Within Meep, on r2SCAN+rVV10 with the gap of HSE06, MgGe$_2$B$_{12}$ in C2/m is found to have a flat-lens zone efficiency at λ = 633 nm of 80 %.